{"compound": "MgMoRu2", "space_group": "Fm-3m, No. 225", "method": "r²SCAN", "volume of the unit cell (16 atoms) [Å³]": 231.8}
{"compound": "MoNbSe2Te2", "space_group": "P-6m2, No. 187", "method": "PBE+D3(BJ)", "volume of the unit cell [Å³]": 134.3, "number of atoms in the cell": 6}
{"compound": "AlLaO8Ta2", "space_group": "I-4, No. 82", "method": "PBEsol", "unit cell volume [Å³]": 274.0, "number of formula units Z": 2}
{"compound": "InN", "space_group": "F-43m", "method": "PBE", "unit cell volume [Å³]": 131.8, "number of formula units Z": 4}
{"compound": "SSe2Zn3", "space_group": "I-4m2, No. 119", "method": "PBEsol+D3(BJ)", "unit cell volume [Å³]": 247.8, "number of formula units Z": 2}
{"compound": "BaMg2Bi2", "space_group": "P-3m1", "method": "r2SCAN+rVV10", "unit cell volume [Å³]": 169.7, "number of formula units Z": 1}
{"compound": "BInN2", "space_group": "P-4m2, No. 115", "method": "PBEsol", "cell volume (4 atoms) [Å³]": 39.70, "volume per atom [Å³]": 9.925}
{"compound": "Li2MgS4Sb", "space_group": "I-42m, No. 121", "method": "PET-OMat-S (machine-learned potential)", "volume of the unit cell (Z = 2) [Å³]": 373.5}
{"compound": "GaInS4Zn", "space_group": "I-4, No. 82", "method": "r²SCAN", "cell volume (14 atoms) [Å³]": 314.0}
{"compound": "LaO7ScSi2", "space_group": "C2, No. 5", "method": "PBE", "volume of the conventional unit cell (22 atoms) [Å³]": 288.9}
{"compound": "O9Pb3Ti2Zr", "space_group": "P4/mmm, No. 123", "method": "PBE", "unit cell volume (15 atoms) [Å³]": 199.2, "volume per atom [Å³]": 13.28}
{"compound": "La4FeSb2S10", "space_group": "Pbcm", "method": "r²SCAN", "unit cell volume (68 atoms) [Å³]": 1549}